Formula & Space group & Theory & Total solar absorptance of an opaque surface [%] & Visible light transmittance of a 10 nm film [%] & Hyperbolic spectral bandwidth Δ(ħω) [eV] & Mean interband ε″ (800–2500 nm) \\
\hline
SrAs2P & C2/m, no. 12 & r²SCAN & 64 & 39 & 0.00 & 2.5 \\
CuAsBr & R-3m, no. 166 & r2SCAN+rVV10 & 71 & 56 & 0.00 & 5.1 \\